Measured properties

compound & method & Sommerfeld coefficient [mJ/(mol K²)] \\
\hline
Nb3Ge (crystalline) & experiment & 30 \\
Sn & experiment & 1.74 \\
La2C3 (I-43d, Pu2C3 type) & experiment & 10.6 \\
Lu2Pt6Ga15 (P63/mmc, hexagonal Sc0.67Fe2Si5 type) & experiment & 19 \\
MoC0.69 (Fm-3m, α, B1) & experiment & 4.4 \\
UAl2 (spin-fluctuation enhanced; fit with T^2 ln T term, 2 to 6.3 K) & experiment & 142.11 \\
Fe (α) & experiment & 5 \\
PuGa3 (P63/mmc, hexagonal, Ni3Sn type, linear fit below 10 K, in antiferromagnetic state) & experiment & 199.2 \\
Ti0.618Nb0.361Mn0.021 (Im-3m, bcc, beta-annealed and quenched) & experiment & 11.1 \\
NbC0.83 (Fm-3m, B1 (NaCl type)) & experiment & 2.14 \\
Y0.36Co0.64 (zero field, at 0 K; nominal YCo2 with 36% Y) & experiment & 10.19 \\
CeOs2 (Fd-3m, MgCu2 type, high-temperature extrapolation) & experiment & 24 \\
Ti & experiment & 3.47 \\
ThNi4.5Al0.5 (polycrystal) & experiment & 22.14 \\
CeCoIn5 (C/T at Tc, normal state, temperature dependent, 2.3 K) & experiment & 350 \\
CeRu2Si2 (heavy-fermion low-temperature C/T) & experiment & 385 \\